{"formula": "In3Ga2P3As2", "sg": "#44", "xc": "DFT-LDA", "conventional cell volume [Å³]": 471.4, "number of formula units Z": 2}
{"formula": "W4Pt5Cu", "sg": "#123", "xc": "r2SCAN meta-GGA", "conventional cell volume (10 atoms) [Å³]": 149.1}
{"formula": "Rb2AgTaS4", "sg": "#70", "xc": "HSE06 hybrid DFT", "conventional cell volume (64 atoms) [Å³]": 1996}
{"formula": "zinc-blende CoO", "sg": "#216", "xc": "r²SCAN+U+rVV10", "conventional cell volume (Z = 4) [Å³]": 93.92}
{"formula": "CuHg2TlTe4", "sg": "#8", "xc": "r2SCAN meta-GGA", "conventional cell volume [Å³]": 534.3, "number of formula units Z": 2}
{"formula": "Co2NiCu", "sg": "#99", "xc": "DFT-LDA", "conventional cell volume [Å³]": 40.90, "number of atoms in the cell": 4}
{"formula": "Sc2AsTe", "sg": "R-3m", "xc": "r2SCAN meta-GGA", "conventional cell volume (hexagonal axes, 12 atoms) [Å³]": 275.2}
{"formula": "cubic perovskite CsSnBr3", "xc": "GGA-PBE", "conventional cell volume (Z = 1) [Å³]": 206.2}